Simulation summary

When CuIn₃Sb₂Te₂ (P-4m2, #115) is calculated with Boltzmann equation in r²SCAN+rVV10, the coherence fraction κ_C/(κ_P + κ_C) at 300 K from r2SCAN BTE calculations is 1.06 %, the ratio of maximum to minimum directional lattice thermal conductivity at 300 K from the Boltzmann transport equation with the r2SCAN functional is 1.30, the 300 K lattice thermal conductivity (LTC) in the lowest-κ direction from r2SCAN Boltzmann transport calculations is 5.88 W/(m K), the mean fractional phonon linewidth ⟨Γ/ω⟩ at T = 300 K from vdW-corrected r²SCAN is 1.3 % and the directionally averaged lattice thermal conductivity κ_L at 300 K from the r2SCAN phonon BTE is 7.04 W/(m K).

When ZnBe3Te4 (P-43m) is calculated with Boltzmann equation in r²SCAN, the coherence fraction κ_C/(κ_P + κ_C) at 300 K from r2SCAN BTE calculations is 0.72 %, the ratio of maximum to minimum directional lattice thermal conductivity at 300 K from the Boltzmann transport equation with the r2SCAN functional is 1.00, the 300 K lattice thermal conductivity (LTC) in the lowest-κ direction from r2SCAN Boltzmann transport calculations is 24.18 W/(m K), the average phonon broadening relative to mode frequency at 300 K from the BTE with the r2SCAN functional is 0.46 % and the directionally averaged lattice contribution to the thermal conductivity at 300 K (DFT, r2SCAN) is 24.18 W/(m K).

When Rb₃FeO₃ (C2/m, #12) is calculated with Boltzmann equation in r²SCAN, the coherence fraction κ_C/(κ_P + κ_C) at 300 K from r2SCAN BTE calculations is 27.55 % and the mode-averaged phonon linewidth normalized by frequency at 300 K with the r2SCAN meta-GGA is 6.4 %.

We ran Boltzmann equation in r²SCAN+rVV10 on zinc-blende GaSb (F-43m) and found that its coherence fraction κ_C/(κ_P + κ_C) at 300 K from r2SCAN BTE calculations is 0.00 %, its ratio of maximum to minimum directional lattice thermal conductivity at 300 K from the Boltzmann transport equation with the r2SCAN functional is 1.00, its 300 K lattice thermal conductivity (LTC) in the lowest-κ direction from r2SCAN Boltzmann transport calculations is 37.93 W/(m K), its average phonon broadening relative to mode frequency at 300 K from the BTE with the r2SCAN functional is 0.50 % and its average lattice thermal conductivity at 300 K (r2SCAN+rVV10) is 37.93 W/(m K). When it is measured, the thermal conductivity is 33 W/(m K) (zincblende, 298 K).

We ran Boltzmann equation in r²SCAN on Ca₃TeO₆ (P2₁/c, #14) and found that its coherence fraction κ_C/(κ_P + κ_C) at 300 K from r2SCAN BTE calculations is 16.21 %, its ratio of maximum to minimum directional lattice thermal conductivity at 300 K from the Boltzmann transport equation with the r2SCAN functional is 1.13, its 300 K lattice thermal conductivity (LTC) in the lowest-κ direction from r2SCAN Boltzmann transport calculations is 3.03 W/(m K), its mode-averaged phonon linewidth normalized by frequency at 300 K with the r2SCAN meta-GGA is 2.8 % and its directionally averaged lattice thermal conductivity κ_L at 300 K from the r2SCAN phonon BTE is 3.29 W/(m K).

When LuAgSe₂ (P2₁2₁2₁, #19) is calculated with Boltzmann equation in r²SCAN, the coherence fraction κ_C/(κ_P + κ_C) at 300 K from r2SCAN BTE calculations is 26.14 %, the ratio of maximum to minimum directional lattice thermal conductivity at 300 K from the Boltzmann transport equation with the r2SCAN functional is 1.15, the 300 K lattice thermal conductivity (LTC) in the lowest-κ direction from r2SCAN Boltzmann transport calculations is 0.76 W/(m K), the average phonon broadening relative to mode frequency at 300 K from the BTE with the r2SCAN functional is 5.88 % and the directionally averaged lattice thermal conductivity κ_L at 300 K from the r2SCAN phonon BTE is 0.83 W/(m K).

We ran Boltzmann equation in r²SCAN on RbLi₆SbO₆ (R-3m, #166) and found that its coherence fraction κ_C/(κ_P + κ_C) at 300 K from r2SCAN BTE calculations is 5.00 %, its ratio of maximum to minimum directional lattice thermal conductivity at 300 K from the Boltzmann transport equation with the r2SCAN functional is 1.07, its 300 K lattice thermal conductivity (LTC) in the lowest-κ direction from r2SCAN Boltzmann transport calculations is 9.08 W/(m K), its mode-averaged phonon linewidth normalized by frequency at 300 K with the r2SCAN meta-GGA is 1.4 % and its directionally averaged lattice contribution to the thermal conductivity at 300 K (DFT, r2SCAN) is 9.29 W/(m K).

We ran Boltzmann equation in r²SCAN on ZnZrNb₂O₈ (P2, #3) and found that its coherence fraction κ_C/(κ_P + κ_C) at 300 K from r2SCAN BTE calculations is 16.60 %, its ratio of maximum to minimum directional lattice thermal conductivity at 300 K from the Boltzmann transport equation with the r2SCAN functional is 2.12, its r2SCAN phonon thermal conductivity κ_ph in the direction of poorest heat conduction at 300 K is 2.06 W/(m K), its average phonon broadening relative to mode frequency at 300 K from the BTE with the r2SCAN functional is 3.15 % and its directionally averaged lattice thermal conductivity κ_L at 300 K from the r2SCAN phonon BTE is 3.27 W/(m K).

When MgBeGe₂P₄ (I-4, #82) is calculated with Boltzmann equation in r²SCAN, the coherence fraction κ_C/(κ_P + κ_C) at 300 K from r2SCAN BTE calculations is 0.28 %, the ratio of maximum to minimum directional lattice thermal conductivity at 300 K from the Boltzmann transport equation with the r2SCAN functional is 1.00, the 300 K lattice thermal conductivity (LTC) in the lowest-κ direction from r2SCAN Boltzmann transport calculations is 28.42 W/(m K), the average phonon broadening relative to mode frequency at 300 K from the BTE with the r2SCAN functional is 0.45 % and the directionally averaged lattice thermal conductivity κ_L at 300 K from the r2SCAN phonon BTE is 28.49 W/(m K).

When Y₂Sc₂Ga₂O (I4/mmm, #139) is calculated with Boltzmann equation in r²SCAN, the coherence fraction κ_C/(κ_P + κ_C) at 300 K from r2SCAN BTE calculations is 0.91 % and the average phonon broadening relative to mode frequency at 300 K from the BTE with the r2SCAN functional is 0.89 %.

We ran Boltzmann equation in r²SCAN on pyrochlore La₂Sn₂O₇ and found that its coherence fraction κ_C/(κ_P + κ_C) at 300 K from r2SCAN BTE calculations is 5.72 %, its ratio of maximum to minimum directional lattice thermal conductivity at 300 K from the Boltzmann transport equation with the r2SCAN functional is 1.00, its 300 K lattice thermal conductivity (LTC) in the lowest-κ direction from r2SCAN Boltzmann transport calculations is 7.41 W/(m K), its average phonon broadening relative to mode frequency at 300 K from the BTE with the r2SCAN functional is 2.06 %, its directionally averaged lattice thermal conductivity κ_L at 300 K from the r2SCAN phonon BTE is 7.41 W/(m K) and its isotropically averaged lattice contribution to the thermal conductivity for a crystallite size of 20 nm at 300 K (DFT, r2SCAN) is 2.4 W/(m K).

We ran Boltzmann equation in r²SCAN on double perovskite La₂MgTiO₆ and found that its coherence fraction κ_C/(κ_P + κ_C) at 300 K from r2SCAN BTE calculations is 12.00 %, its ratio of maximum to minimum directional lattice thermal conductivity at 300 K from the Boltzmann transport equation with the r2SCAN functional is 1.24, its 300 K lattice thermal conductivity (LTC) in the lowest-κ direction from r2SCAN Boltzmann transport calculations is 3.89 W/(m K), its average phonon broadening relative to mode frequency at 300 K from the BTE with the r2SCAN functional is 3.00 %, its directionally averaged lattice thermal conductivity κ_L at 300 K from the r2SCAN phonon BTE is 4.33 W/(m K) and its isotropically averaged lattice contribution to the thermal conductivity for a crystallite size of 20 nm at 300 K (DFT, r2SCAN) is 1.87 W/(m K).

When MgHgZn₂Se₄ (I-42m, #121) is calculated with Boltzmann equation in r²SCAN, the coherence fraction κ_C/(κ_P + κ_C) at 300 K from r2SCAN BTE calculations is 3.66 %, the ratio of maximum to minimum directional lattice thermal conductivity at 300 K from the Boltzmann transport equation with the r2SCAN functional is 1.21, the r2SCAN phonon thermal conductivity κ_ph in the direction of poorest heat conduction at 300 K is 2.36 W/(m K), the average phonon broadening relative to mode frequency at 300 K from the BTE with the r2SCAN functional is 2.17 % and the directionally averaged lattice thermal conductivity κ_L at 300 K from the r2SCAN phonon BTE is 2.69 W/(m K).